DFT results

HSEsol gives AlZn2YSi (Imm2) a cell volume V of 173.3 Å³ and a number of formula units Z of 2.

r2SCAN meta-GGA predicts that Cu2AgSbS4 (I-42m) has a cell volume V (Z = 2) of 333.4 Å³ and a volume per atom of 20.84 Å³.

PBE+U gives ReMnO3F2 (Cmcm) a cell volume V of 386.4 Å³ and a number of atoms in the cell of 28.

r2SCAN meta-GGA predicts that D022 Ga3Nb has a cell volume V (8 atoms) of 125.4 Å³ and a volume per atom of 15.67 Å³.